formula, symmetry, case, method, result, measured
NaBa₂O₆Cl, Fm-3m, -, PBEsol, softest optical mode frequency at q = 0 (negative if unstable) 122.5 cm^-1; birefringence (ne − no) 0.000, -
LaAuGa₆, P4/mmm, "(100) biaxial strain, ε = -1%", HSE06, softest optical mode frequency at q = 0 (negative if unstable) 43.96 cm^-1, -
MnFe₄Pt₃Co₄, Pmmm, -, MACE-MPA-0 (machine-learned potential), softest optical mode frequency at q = 0 (negative if unstable) 73.66 cm^-1, -
Si₅C₃, R3m, [0001] axis strained uniaxially by +1%, PBEsol, softest optical mode frequency at q = 0 (negative if unstable) 81.43 cm^-1, -
Sc₃AuGa₃Si₂, P-62m, -, PBEsol, "softest optical mode frequency at q = 0 (negative if unstable) 69.50 cm^-1; ρab (phonon-limited, 300 K) 57.56 μΩ cm; phonon-induced electrical resistivity in the c direction at 300 K 125.6 μΩ cm; λe-ph 0.828; electron mean free path at 300 K 2.622 nm", -
8H-SiC, -, under 7.5 GPa, r²SCAN, "softest optical mode frequency at q = 0 (negative if unstable) 115.8 cm^-1; κl,avg (300 K) 419.3 W/mK; phonon thermal conductivity perpendicular to the c-axis at 300 K 472.7 W/mK; lattice thermal conductivity parallel to c (300 K) 312.6 W/mK; mean κ_lat of the monoisotopic crystal at T = 300 K 484.2 W/mK", "SiC (4H, P63mc) at ambient pressure: thermal conductivity 345 W/(m K) (single crystal, along c, 300 K, semi-insulating); SiC (6H, P63mc) at ambient pressure: thermal conductivity 4.9 W/(cm K) (in the basal plane, 298 K); SiC (phase not stated) at ambient pressure: thermal conductivity 4.9 W/(cm K) (approximate)"
ScSbS, P4/nmm, -, HSE06, softest optical mode frequency at q = 0 (negative if unstable) 51.68 cm^-1, -
Ta₂Nb₇, C2/m, "(100) biaxial strain, ε = +1%", PET-MAD-S 1.6 (machine-learned potential), softest optical mode frequency at q = 0 (negative if unstable) 73.54 cm^-1, -
BeZnTe₂, P-4m2, [001] axis strained uniaxially by +0.75%, PBEsol, "softest optical mode frequency at q = 0 (negative if unstable) 71.71 cm^-1; orientationally averaged electronic relative permittivity εr,∞ 8.318; directionally averaged long-wavelength refractive index 2.884", -
Hf₂VC₂, R-3m, -, HSE06, softest optical mode frequency at q = 0 (negative if unstable) 65.66 cm^-1, -
kesterite MgCu₂SnSe₄, -, +1.5% [110]/[001] shear strain, PBEsol, softest optical mode frequency at q = 0 (negative if unstable) 56.05 cm^-1, -
YScPdCu, F-43m, -, HISS, softest optical mode frequency at q = 0 (negative if unstable) 67.32 cm^-1, -
SrZrF₆, P312, -, PBEsol, "softest optical mode frequency at q = 0 (negative if unstable) 58.72 cm^-1; orientationally averaged electronic relative permittivity εr,∞ 2.075; directionally averaged long-wavelength refractive index 1.441; birefringence (ne − no) 0.030", -
Pb3SnS4, R-3m, at 6 GPa, PBEsol, softest optical mode frequency at q = 0 (negative if unstable) 49.47 cm^-1, -
ST12 Ge, -, +3.38% [110]/[001] shear strain, PBEsol, softest optical mode frequency at q = 0 (negative if unstable) 48.97 cm^-1, -
ScSbSe₃, P2₁/m, [100] axis strained uniaxially by -1%, PET-OMAD-S+D3(BJ) (machine-learned potential), softest optical mode frequency at q = 0 (negative if unstable) 61.93 cm^-1, -
BiSbO₃, Pna2₁, [100] axis strained uniaxially by -3%, PBEsol, "softest optical mode frequency at q = 0 (negative if unstable) 32.16 cm^-1; orientationally averaged electronic relative permittivity εr,∞ 5.724; directionally averaged long-wavelength refractive index 2.393", -
TaRu₂Co, Pmm2, -, PBEsol, softest optical mode frequency at q = 0 (negative if unstable) 108.2 cm^-1, -
chalcopyrite CdSiAs₂, I-42d, -, HISS, softest optical mode frequency at q = 0 (negative if unstable) 58.80 cm^-1, -
Hg3Zn4Se7, R3, on the lattice of Cd3Zn4Se7, PBEsol, softest optical mode frequency at q = 0 (negative if unstable) 29.92 cm^-1, -
NbTi₂Ru₃, P4/mmm, using the ZrTi₂Ru₃ cell parameters, HSE06, softest optical mode frequency at q = 0 (negative if unstable) 106.4 cm^-1, -
InGaZnO₄, R3m, [11-20] axis strained uniaxially by -4.5%, r²SCAN, "softest optical mode frequency at q = 0 (negative if unstable) 85.04 cm^-1; orientationally averaged electronic relative permittivity εr,∞ 4.067; directionally averaged long-wavelength refractive index 2.017", unstrained InGaZnO4 (phase not stated): electronic permittivity 3.6
CsKAg2ZrS4, P2, "+2.4% biaxial strain in the (010) plane, other dimensions held", PBEsol, "softest optical mode frequency at q = 0 (negative if unstable) 15.78 cm^-1; orientationally averaged electronic relative permittivity εr,∞ 4.726; directionally averaged long-wavelength refractive index 2.174", -
In₆WO₁₂, R-3, -, PET-OMat-S (machine-learned potential), softest optical mode frequency at q = 0 (negative if unstable) 95.50 cm^-1, -